Calculated properties

When Sr2Ta5O9 (space group P4/mmm) is calculated with derived from the RPA on formation and cohesion (on r²SCAN's orbitals), the formation energy per O atom by the RPA is -4.90 eV.